[r²SCAN] tetragonal Cu2SrGeP (I4mm): unit-cell volume (Z = 2) = 174.3 Å³, volume per atom = 17.43 Å³
[r²SCAN] cubic OsRu3Si4 (Im-3m): unit-cell volume = 199.0 Å³, number of atoms in the cell = 16
[r²SCAN+rVV10] monoclinic HfLi2O3 (C2/c): unit-cell volume = 235.4 Å³, number of formula units Z = 4
[GGA-PBEsol] Ca2N2Cl (C2/c): unit-cell volume (20 atoms) = 328.1 Å³
[PET-OMat-S (machine-learned potential)] tetragonal Ga2CuLiSe4 (I-42m): unit-cell volume (Z = 2) = 368.6 Å³
[MACE-MPA-0 (machine-learned potential)] tetragonal GaRh2CaSi (P4/nmm): unit-cell volume (10 atoms) = 175.1 Å³
[SCAN] half-Heusler CuMgSb: unit-cell volume = 232.5 Å³, number of atoms in the cell = 12
[BEEF-vdW] monoclinic Zn4CuPd (C2/m): unit-cell volume = 173.7 Å³, number of atoms in the cell = 12